Calculated properties

[DFT-LDA] Er-Mg-Hg compound ErMg2Hg3 (space group P-3m1) (remark: 4f moments left out): magnetic moment = 0.00 μB per formula unit
[r2SCAN meta-GGA] CuTcN2 (copper technetium nitride) (space group P-6m2): total magnetic moment = 0.00 μB/formula unit
[r2SCAN+rVV10] Li5Ag3Sn4O12 (lithium silver tin oxide) (space group C2/m): total magnetic moment = 0.00 μB per formula unit
[r2SCAN meta-GGA] Cr-Sn compound CrSn2 (space group P6422) (remark: not the ground state): magnetic moment per formula unit = 3.60 μB
[r2SCAN+rVV10] Si5C5H2 (space group P-3m1): net magnetisation per formula unit = 0.00 μ_B
[r2SCAN+U+rVV10] Mn2ZrF8·6H2O (space group C2/c): net magnetic moment = 0.00 μB/formula unit
[r2SCAN meta-GGA] TiVB4 (space group P6/mmm): magnetic moment = 0.00 μB/formula unit
[r2SCAN meta-GGA] HgAl2Se4 (space group I-42m): magnetic moment = 0.00 μB per formula unit
[r2SCAN0] CsPF6 (space group Fm-3m): magnetic moment per formula unit = 0.00 μB
[r2SCAN meta-GGA] Gd3NbO7 (space group P-1): total spin moment = 0.00 μB/formula unit
[r2SCAN+rVV10] K2NaInP2 (potassium sodium indium phosphide) (space group Ibam): total magnetic moment = 0.00 μB per formula unit
[r2SCAN+rVV10] CdInPSe4 (space group I-4): net moment per formula unit = 0.00 μB
[DFT (PBE)] FeCo2Pt (space group Fm-3m) (remark: another spin order may be lower): magnetic moment = 6.71 μB/formula unit
[WC] Cu5O8 (space group F-43m) (remark: another spin order may be lower): total spin moment = 4.59 μB/formula unit
[PBE+U] Pb2FeTaO6 (lead iron tantalum oxide) (space group Fm-3m): magnetic moment = 0.00 μB/formula unit
[r2SCAN meta-GGA] Ru3Rh2ZnSi4 (ruthenium rhodium zinc silicide) (space group C2/m): net magnetic moment = 0.00 μB per formula unit